{"compound": "PNCl2", "space_group": "Cmc21", "method": "MS1", "theoretical energy band gap [eV]": 5.24}
{"compound": "SiS2F5", "space_group": "C2/m", "method": "r2SCAN", "theoretical energy band gap [eV]": 0.00}
{"compound": "FeCoPd4Ni10", "space_group": "C2/m", "system": "-1% uniaxial strain parallel to [010]", "method": "HSE06", "theoretical energy band gap [eV]": 0.00}
{"compound": "ScAs3Se4Te2", "space_group": "Cm", "method": "B3LYP", "remark": "doubtful", "theoretical energy band gap [eV]": 1.35}
{"compound": "Na2BiFeO4", "space_group": "P2/m", "method": "r2SCAN", "remark": "doubtful", "theoretical energy band gap [eV]": 0.89}
{"compound": "NbV5", "space_group": "Cmmm", "method": "HSE12s", "remark": "doubtful: it relaxed to a cell whose proportions differ from the given one's by over 8%", "theoretical energy band gap [eV]": 0.00}
{"compound": "TaAu", "space_group": "Pmma", "method": "HSE06", "theoretical energy band gap [eV]": 0.00}
{"compound": "BaGaSbS4", "space_group": "P21/m", "method": "HSE06", "theoretical energy band gap [eV]": 3.07}
{"compound": "Hg2CdTe2S", "space_group": "Cmc21", "method": "evGW0", "theoretical energy band gap [eV]": 0.74}
{"compound": "C6H8As8S8", "space_group": "C2/m", "system": "at a pressure of 3 GPa", "method": "HSE06+D3(BJ)", "theoretical energy band gap [eV]": 0.00}
{"compound": "SrCuZnGaSe2S2", "space_group": "P31", "method": "HSE06", "theoretical energy band gap [eV]": 2.48}
{"compound": "Ba3Ru2O10", "space_group": "P-1", "method": "HSE06", "theoretical energy band gap [eV]": 1.67}
{"compound": "C2H8ClN5O", "space_group": "P-1", "method": "HSE06", "theoretical energy band gap [eV]": 5.76}
{"compound": "YMgCu2Ga2", "space_group": "P-3m1", "method": "r2SCAN", "theoretical energy band gap [eV]": 0.00}
{"compound": "SeOF", "space_group": "P1", "method": "HSE06", "theoretical energy band gap [eV]": 3.30}
{"compound": "SnGe4Si7", "space_group": "Cm", "system": "under biaxial strain of -1% in the (010) plane", "method": "GW (G0W0 from PBE)", "remark": "doubtful", "theoretical energy band gap [eV]": 0.50}
{"compound": "C29H4", "space_group": "P-3m1", "method": "HSE06", "theoretical energy band gap [eV]": 0.00}
{"compound": "Ba2Rh2In", "space_group": "Immm", "method": "r2SCAN", "theoretical energy band gap [eV]": 0.00}
{"compound": "Ga4AlN2As3", "space_group": "Imm2", "method": "evGW0@r2SCAN", "theoretical energy band gap [eV]": 1.27}
{"compound": "ZrTiSSe3", "space_group": "Pm", "method": "HSE06", "theoretical energy band gap [eV]": 0.47}
{"compound": "SrCu(CO3)2", "space_group": "P-1", "method": "HSE06", "theoretical energy band gap [eV]": 3.87}
{"compound": "Fr2Se2O5", "space_group": "Cm", "method": "r2SCAN+rVV10", "theoretical energy band gap [eV]": 3.90}
{"compound": "Nb5MoRu2", "space_group": "I4/mmm", "method": "r2SCAN", "theoretical energy band gap [eV]": 0.00}
{"compound": "Y2TeS2", "space_group": "Immm", "method": "HSE06", "theoretical energy band gap [eV]": 2.62}
{"compound": "Y2Sc4Se9", "space_group": "P-3c1", "method": "HSE06", "theoretical energy band gap [eV]": 2.27}
{"compound": "VNi7Ge2", "space_group": "I4/mmm", "system": "at a pressure of 6 GPa", "method": "optB88-vdW", "theoretical energy band gap [eV]": 0.00}
{"compound": "AlSiCN", "space_group": "Pmn21", "method": "HSE06", "theoretical energy band gap [eV]": 4.03}
{"compound": "SrGaSb", "space_group": "Pnma", "method": "HSE06", "theoretical energy band gap [eV]": 0.00}
{"compound": "YCu4In", "space_group": "F-43m", "method": "LDA", "theoretical energy band gap [eV]": 0.00}
{"compound": "La5Sb4P", "space_group": "I4/mmm", "method": "HSE06", "theoretical energy band gap [eV]": 0.00}
{"compound": "Ga7Sn", "space_group": "Fm-3m", "method": "r2SCAN", "theoretical energy band gap [eV]": 0.00}
{"compound": "MgAl2O4 spinel", "space_group": "Fd-3m", "method": "GW (G0W0 from r2SCAN)", "theoretical energy band gap [eV]": 8.80}